Sc3AlN4 (Pm) by DFT (PBE) → unit cell volume 102.4 Å³, number of formula units Z 1
PtTeCl2 (P21/m) by r²SCAN+rVV10 → cell volume V 202.1 Å³, number of atoms in the cell 8, volume per atom 25.27 Å³
AlHTe (P21/c) by r²SCAN+rVV10 → volume of the unit cell (12 atoms) 252.0 Å³
Fe3GaCd2 (P4/mmm) by SevenNet-l3i5 (machine-learned potential) → unit-cell volume 87.88 Å³, number of formula units Z 1
Y6Zn2Al3In (I4mm) by DFT (PBEsol) → volume of the unit cell 549.4 Å³, number of formula units Z 2
magnesium arsenate (P21/c) by hybrid DFT (HSE06) → cell volume (Z = 2) 347.1 Å³
TaOTe (Pmn21) by DFT (PBEsol) → unit-cell volume 105.9 Å³, number of formula units Z 2
ZrRh6Ga (P4/mmm) by DFT (r2SCAN) → cell volume V 116.4 Å³, number of formula units Z 1